Computed values

compound  space group  method  result
Y5Ni3  No. 193  r²SCAN  number of electrons in occupied 4d states per Y atom 2.1; centroid of the occupied Y 4d PDOS (E_F = 0) -1.73 eV; number of electrons in occupied 3d states per Ni atom 8.9; centroid of the occupied Ni 3d PDOS (E_F = 0) -1.92 eV
MoNiPd  No. 44  r²SCAN  electric field gradient V_zz at Mo 1.65 ×10²¹ V/m²; Mo-site field-gradient asymmetry parameter 0.42; magnitude of C_Q(Mo) 0.876 MHz; highest NQR transition frequency for Mo 0.255 MHz; electric field gradient V_zz at Ni -2.66 ×10²¹ V/m²; Ni-site field-gradient asymmetry parameter 0.78
PbS2  No. 164  HSE06+D3  calculated band-gap energy 0.84 eV
Y2Fe3Ir  R-3m  r²SCAN  shear modulus 64 GPa; E 163 GPa